Within DFT (r2SCAN), BaSrSi4O4N4 (space group P1) is found to have an elastic constant C44 of 76.4 GPa, an elastic constant C55 of 36.5 GPa, an elastic constant C66 of 44.1 GPa, an elastic constant C14 of 27.3 GPa, an elastic constant C15 of 9.3 GPa and an elastic constant C16 of 11.1 GPa.

Within DFT (r2SCAN), Sr2Pd5Pt5 (space group Pmmm) is found to have an elastic constant C11 of 282 GPa, an elastic constant C12 of 107 GPa, an elastic constant C13 of 101 GPa, an elastic constant C22 of 241 GPa, an elastic constant C23 of 99.7 GPa and an elastic constant C33 of 222 GPa.